## Li2PaSe3 [Immm]
r2SCAN shifted to the HSE06 gap results
calculated absorption onset energy minus bandgap: 0.08 eV
photon energy at which the direct absorption coefficient reaches 10 μm⁻¹: 3.86 eV
α_dir(589 nm): 0.13 per μm
photovoltaic efficiency limit of a 0.5 μm film from direct optical transitions: 14.8 %

## PrMnB4 [Pbam, orthorhombic]
DFT-r2SCAN results
E_f: -0.47 eV per atom

## Na4Ti5O12 [C2/m]
DFT-r2SCAN results
C46: 3.2 GPa

## BaLaFeO4 [I4mm]
r2SCAN+U results
nearest-neighbour Fe–O distance: 1.98 Å
nearest-neighbour La–O distance: 2.38 Å
nearest-neighbour Ba–O distance: 2.54 Å

## GaAl3As4 [P-43m, cubic], arsenic vacancy
DFT-HSE06 results
charge-state transition level (3+/+) referenced to the VBM: 0.34 eV
charge-state transition level (3+/+) under the CBM: 1.56 eV
charge-state transition level (+/-) referenced to the VBM: 1.10 eV
charge-state transition level (+/-) under the CBM: 0.80 eV

## K4AgAt3 [Cmmm, orthorhombic]
r2SCAN+rVV10 shifted to the HSE06 gap results
static refractive index n(0): 1.97
electronic dielectric constant: 3.90
n at 589 nm: 2.24
double refraction at long wavelengths: 0.035
double refraction for 589 nm light: 0.253
photon energy at which the direct absorption coefficient reaches 1 μm⁻¹: 2.24 eV

## CsNaFeO3 [Cmcm, orthorhombic]
DFT-HSE06 results
calculated direct band gap: 1.58 eV

## Sr2NiIr3Ge4 [P-4m2]
DFT-r2SCAN results
Js: 0.033 T
degree of spin polarisation at the Fermi energy: -3 %

## Sc4TeSe2 [Cmcm, orthorhombic]
DFT-r2SCAN results
C44: 19.2 GPa
C55: 33.4 GPa
C66: 59.8 GPa

## ScAlN2(100) [wurtzite (11-20)]/Ta3N5(001)
r2SCAN+rVV10 results
work of interfacial separation: 2.49 J/m2
minimum distance across the interface d_min: 1.92 Å
interface dipole: -0.99 eV

## Ag2Au2Ga [Cmcm, orthorhombic]
DFT-r2SCAN results
σ_abs/V for a small spherical nanoparticle in water at λ = 400–700 nm: 21 μm²/μm³
σ_abs/V for a small spherical nanoparticle in water at λ = 700–1350 nm: 2.2 μm²/μm³

## BaZnTiSe4 [P4/nbm], (100) surface, 8.1 Å film
DFT-r2SCAN results
E_surf: 0.22 J/m2

## Sn2GeSi6C [Cm, monoclinic]
DFT-r2SCAN results
E_f: 0.30 eV per atom

## Zn2Si2As3P [C2], electrons
HSE06 + spin-orbit coupling results
max. power factor/τ (T = 300 K): 10 ×10¹⁰ W/(m K² s)
max. power factor/τ (T = 600 K): 31 ×10¹⁰ W/(m K² s)
max. power factor/τ (T = 900 K): 68 ×10¹⁰ W/(m K² s)

## CsTe4Se2 [P1, triclinic]
r2SCAN+rVV10 results
energy above the convex hull: 56 meV atom⁻¹
cohesion energy: 2.65 eV per atom
ρ: 5.07 g/cm^3
ΔEf with SOC: -0.334 eV per atom

## Mg3AgGa [C2/m, monoclinic]
DFT-r2SCAN results
σ_abs/V for a small spherical nanoparticle in water at λ = 400–700 nm: 7.1 μm²/μm³
σ_abs/V for a small spherical nanoparticle in water at λ = 700–1350 nm: 2.3 μm²/μm³

## C4H8N2O3 [P2_1, monoclinic]
r2SCAN+rVV10 results
average Bader charge of C: 0.90 e
average Bader charge of H: 0.35 e
average Bader charge of O: -1.28 e
average Bader charge of N: -1.27 e

## NiAl contact on 6H-SiC(0001)
r2SCAN with HSE06 band edges results
remark: this method failed its lab check
electron barrier height: 1.02 eV
hole barrier height: 1.89 eV
measured: NiAl on SiC (6H): Schottky barrier for holes = 1.37 eV (p-type, I-V)

## Ba2Ca2BiSbS [I4mm, tetragonal]
HSE06 + spin-orbit coupling results
thermoelectric power of the undoped crystal parallel to the a axis at 900 K: -30 uV/K
Seebeck coefficient along c at zero doping and T = 300 K: -886 uV/K
Seebeck coefficient along c at zero doping and T = 600 K: -304 uV/K
Seebeck coefficient along c at zero doping and T = 900 K: -34 uV/K

## Al3Np(BO3)4 [C2]
DFT-HSE06 results
calculated direct band gap: 3.88 eV

## Ca3GaN [Pm-3m, cubic]
DFT-r2SCAN results
electron occupation of the 4s subshell per gallium atom: 1.7
DOS-weighted average of E − EF over occupied Ga 4s states: -5.68 eV
electron occupation of the 4p subshell per gallium atom: 3.1
DOS-weighted average of E − EF over occupied Ga 4p states: -0.79 eV
electron occupation of the 2p subshell per nitrogen atom: 4.9
DOS-weighted average of E − EF over occupied N 2p states: -1.69 eV

## CaZnTi2O6 [C2/c]
DFT-r2SCAN results
calcium phonon band centre: 200 cm-1
zinc phonon band centre: 181 cm-1
titanium phonon band centre: 362 cm-1
oxygen phonon band centre: 429 cm-1

## Sr2Zn2Bi3 [C2/m]
r2SCAN+rVV10 results
E_f: -0.60 eV per atom

## AuAgSn4 [Fd-3m, cubic]
BEEF-vdW results
N(E) within ~0.4 eV of EF: 0.479 states/eV per atom